DFT results

cubic PdAl₂ (Fm-3m) by optPBE-vdW → near-Fermi-level density of states (DOS, window half-width ≈ 0.2 eV) 0.394 states/eV per atom, average Fermi velocity 10.49 10⁵ m/s
monoclinic CoPdNi₂Si₄ (Pm), -3% biaxial strain parallel to (001) by MS-B86bl → near-Fermi-level density of states (DOS, window half-width ≈ 0.2 eV) 0.253 states/eV per atom, energy difference ΔE with respect to the unstrained lattice 23.61 meV atom⁻¹, average of the two in-plane principal stresses (tension taken as positive) -10.38 GPa
ZrPt6Al (P4/mmm) by r2SCAN+SOC → near-Fermi-level density of states (DOS, window half-width ≈ 0.2 eV) 0.478 states/eV per atom
tetragonal LiCu₂BiS₄ (I-42m), +0.75% biaxial strain parallel to (001) by r2SCAN+SOC → near-Fermi-level density of states (DOS, window half-width ≈ 0.2 eV) 0.413 states/eV per atom, energy difference ΔE with respect to the unstrained lattice 0.266 meV atom⁻¹, average of the two in-plane principal stresses (tension taken as positive) 0.389 GPa
Sr4Cu2Al3 (C2/m) by HSEsol → near-Fermi-level density of states (DOS, window half-width ≈ 0.2 eV) 0.514 states/eV per atom
In2CoNiSb2 (R3m), (11-20) surface, 8.7 Å film by rev-vdW-DF2 → near-Fermi-level density of states (DOS, window half-width ≈ 0.2 eV) 0.645 states/eV per atom
cubic ZrFeRhGa (F-43m) by LDA (VWN) → near-Fermi-level density of states (DOS, window half-width ≈ 0.2 eV) 0.176 states/eV per atom, average Fermi velocity 2.873 10⁵ m/s
cubic Mo₆PtAg (Pm-3) by SCAN+rVV10 → near-Fermi-level density of states (DOS, window half-width ≈ 0.2 eV) 0.805 states/eV per atom
tetragonal Hf₂Rh₂Au (P4/mbm), (101) face, film thickness 10.3 Å by PBEsol (remark: doubtful) → near-Fermi-level density of states (DOS, window half-width ≈ 0.2 eV) 0.638 states/eV per atom
tetragonal HfZr₄Zn (P4/mmm) by LAK → near-Fermi-level density of states (DOS, window half-width ≈ 0.2 eV) 1.159 states/eV per atom
cubic RbHgBr₃ (Pm-3m) by r²SCAN → near-Fermi-level density of states (DOS, window half-width ≈ 0.2 eV) 0.150 states/eV per atom
Mn2AgSnTe4 (I-42m) by v2-sregTM → near-Fermi-level density of states (DOS, window half-width ≈ 0.2 eV) 0.502 states/eV per atom, largest single-site spin moment (m_max) 4.149 μ_B